LDA predicts that CrCuSi2Te6 (R3) (remark: doubtful: it relaxed to a cell whose proportions differ from the given one's by over 8%) has a unit cell volume (hexagonal axes, 30 atoms) of 739.1 Å³.
r2SCAN+U gives Pb3Cu8ZnO8 (C2) a conventional cell volume of 585.6 Å³ and a number of formula units Z of 2.
r2SCAN predicts that V2Ni7Ge (C2/m) has a unit cell volume of 222.2 Å³, a number of formula units Z of 2 and a volume per atom of 11.11 Å³.
HSE06 predicts that La3Pd4Ag4 (Immm) has a conventional cell volume (Z = 2) of 490.7 Å³.